Q: What does DFT (r2SCAN) give for BaSr8Ca3 in P-31m?
A: The Ba atomic magnetic moment μ(Ba) is 0.15 Bohr magnetons.

Task: estimate the r2SCAN+U result for cubic lead manganite.
Answer: Pb atomic magnetic moment μ(Pb) -0.03 Bohr magnetons, Mn atomic magnetic moment μ(Mn) 2.87 Bohr magnetons and O atomic magnetic moment μ(O) -0.07 Bohr magnetons

Task: estimate the r2SCAN+U result for TlBe2MoF8 in R-3.
Answer: Mo atomic magnetic moment μ(Mo) 1.78 Bohr magnetons

Q: What does DFT (r2SCAN) give for CoInTaS3 in P21/m?
A: The Co atomic magnetic moment μ(Co) is 1.41 Bohr magnetons and the Ta atomic magnetic moment μ(Ta) is -0.15 Bohr magnetons.